First-principles data

With PBEsol, quasi-harmonic to first order, at constant pressure, with the electrons' part, if any, we obtain for ErMg3 (Pm-3m, no. 221) a heat capacity at constant pressure at 300 K by PBEsol of 99.2 J/(mol K).

Calculations on LuPa2Sc2Pt5 (Cmcm, no. 63) with PBEsol, quasi-harmonic to first order, at constant pressure, with the electrons' part, if any yield a heat capacity at constant pressure at 300 K by PBEsol of 253 J/(mol K).

With PBEsol, quasi-harmonic to first order, at constant pressure, with the electrons' part, if any, we obtain for La3ScO (Pm-3m, no. 221) a heat capacity at constant pressure at 300 K by PBEsol of 122.5 J/(mol K).

Calculations on LaB2C2 (P4/mbm, no. 127) with PBEsol, quasi-harmonic to first order, at constant pressure yield a heat capacity at constant pressure at 300 K by PBEsol of 73.5 J/(mol K).

With PBEsol, quasi-harmonic to first order, at constant pressure, with the electrons' part, if any, we obtain for K4P3 (Cmcm, no. 63) a heat capacity at constant pressure at 300 K by PBEsol of 170.1 J/(mol K).

Calculations on NaPd3H (Pm-3m) with PBEsol, quasi-harmonic to first order, at constant pressure, with the electrons' part, if any yield a heat capacity at constant pressure at 300 K by PBEsol of 121.5 J/(mol K).

With PBEsol, quasi-harmonic to first order, at constant pressure, we obtain for Dy2AlSi2 (Immm, no. 71) a heat capacity at constant pressure at 300 K by PBEsol of 117.5 J/(mol K).

With PBEsol, quasi-harmonic to first order, at constant pressure, with the electrons' part, if any, we obtain for Zr5AlPb3 (P6_3/mcm, no. 193) a heat capacity at constant pressure at 300 K by PBEsol of 220.5 J/(mol K).

Calculations on HoAg2Al (Fm-3m, no. 225) with PBEsol, quasi-harmonic to first order, at constant pressure, with the electrons' part, if any yield a heat capacity at constant pressure at 300 K by PBEsol of 101.2 J/(mol K).

With PBEsol, quasi-harmonic to first order, at constant pressure, we obtain for CuSe (cupric selenide) (F-43m, no. 216) a heat capacity at constant pressure at 300 K by PBEsol of 48.6 J/(mol K). As measured, CuSe (α, P63/mmc) has a heat capacity of 50.3 J/(mol K) (298 K).

Calculations on La3In4Ge (I4/mcm) with PBEsol, quasi-harmonic to first order, at constant pressure, with the electrons' part, if any yield a heat capacity at constant pressure at 300 K by PBEsol of 202.4 J/(mol K).

Calculations on BaNdBi6 (Fm-3m, no. 225) with PBEsol, quasi-harmonic to first order, at constant pressure yield a heat capacity at constant pressure at 300 K by PBEsol of 212.0 J/(mol K).

Calculations on ZrIrBi (F-43m) with PBEsol, quasi-harmonic to first order, at constant pressure yield a heat capacity at constant pressure at 300 K by PBEsol of 72.6 J/(mol K).

With PBEsol, quasi-harmonic to first order, at constant pressure, we obtain for beta′-AgZn (Pm-3m, no. 221) a heat capacity at constant pressure at 300 K by PBEsol of 51.4 J/(mol K).

Calculations on NiSi2P3 (Cmc2_1, no. 36) with PBEsol, quasi-harmonic to first order, at constant pressure, with the electrons' part, if any yield a heat capacity at constant pressure at 300 K by PBEsol of 124.8 J/(mol K).

With PBEsol, quasi-harmonic to first order, at constant pressure, we obtain for Ca2Pd4GeAs (Pmn21) a heat capacity at constant pressure at 300 K by PBEsol of 197.6 J/(mol K).

With PBEsol, quasi-harmonic to first order, at constant pressure, we obtain for Cu3Au-type NbIr3 a heat capacity at constant pressure at 300 K by PBEsol of 97.2 J/(mol K).

With PBEsol, quasi-harmonic to first order, at constant pressure, with the electrons' part, if any, we obtain for BaSi6 (Cmcm) a heat capacity at constant pressure at 300 K by PBEsol of 156.1 J/(mol K).

With PBEsol, quasi-harmonic to first order, at constant pressure, with the electrons' part, if any, we obtain for MoCoB (Pnma, no. 62) a heat capacity at constant pressure at 300 K by PBEsol of 61.2 J/(mol K).

Calculations on SrHfSiO5 (C2/c) with PBEsol, quasi-harmonic to first order, at constant pressure yield a heat capacity at constant pressure at 300 K by PBEsol of 146.4 J/(mol K).

Calculations on PbMgO3 (R3c, no. 161) with PBEsol, quasi-harmonic to first order, at constant pressure, with the electrons' part, if any yield a heat capacity at constant pressure at 300 K by PBEsol of 101.0 J/(mol K).

With PBEsol, quasi-harmonic to first order, at constant pressure, with the electrons' part, if any, we obtain for NiSi4P3 (Pmm2) a heat capacity at constant pressure at 300 K by PBEsol of 165.6 J/(mol K).

With PBEsol, quasi-harmonic to first order, at constant pressure, with the electrons' part, if any, we obtain for Ac4Rh3 (I-43d, no. 220) a heat capacity at constant pressure at 300 K by PBEsol of 178.5 J/(mol K).

Calculations on BeB2C2 (Pbcm, no. 57) with PBEsol, quasi-harmonic to first order, at constant pressure, with the electrons' part, if any yield a heat capacity at constant pressure at 300 K by PBEsol of 57.0 J/(mol K).

With PBEsol, quasi-harmonic to first order, at constant pressure, with the electrons' part, if any, we obtain for HgPb5Bi2 (I4/mmm) a heat capacity at constant pressure at 300 K by PBEsol of 216.8 J/(mol K).

With PBEsol, quasi-harmonic to first order, at constant pressure, we obtain for Ca3Mg (Pm-3m, no. 221) a heat capacity at constant pressure at 300 K by PBEsol of 102.8 J/(mol K).

Calculations on Fe4ZnB4 (Pmmn, no. 59) with PBEsol, quasi-harmonic to first order, at constant pressure, with the electrons' part, if any yield a heat capacity at constant pressure at 300 K by PBEsol of 174.6 J/(mol K).

With PBEsol, quasi-harmonic to first order, at constant pressure, we obtain for FeSi-type ZrSb a heat capacity at constant pressure at 300 K by PBEsol of 49.0 J/(mol K).

Calculations on PmErIn2Te4 (R-3m, no. 166) with PBEsol, quasi-harmonic to first order, at constant pressure yield a heat capacity at constant pressure at 300 K by PBEsol of 202.4 J/(mol K).

With PBEsol, quasi-harmonic to first order, at constant pressure, we obtain for ScSbTe (P4/nmm) a heat capacity at constant pressure at 300 K by PBEsol of 74.7 J/(mol K).

Calculations on K6Ba3P4 (R3m, no. 160) with PBEsol, quasi-harmonic to first order, at constant pressure, with the electrons' part, if any yield a heat capacity at constant pressure at 300 K by PBEsol of 326 J/(mol K).

Calculations on K2NaInAs2 (Ibam, no. 72) with PBEsol, quasi-harmonic to first order, at constant pressure, with the electrons' part, if any yield a heat capacity at constant pressure at 300 K by PBEsol of 150.0 J/(mol K).